DFT results

When SnSc2As (Cmcm) is calculated with r2SCAN, the modulus of elasticity in shear is 46.8 GPa, the modulus of elasticity in tension is 118 GPa, the transverse contraction ratio is 0.26, the mass density is 5.28 g/cm3, the bulk modulus B is 80.7 GPa and the universal anisotropic index is 0.81.

When PtPdNiMo (P4mm) is calculated with r2SCAN, the modulus of elasticity in shear is 92.7 GPa, the modulus of elasticity in tension is 246 GPa, the transverse contraction ratio is 0.33, the mass density is 13.5 g/cm3, the bulk modulus B is 236 GPa and the universal anisotropic index is 0.64.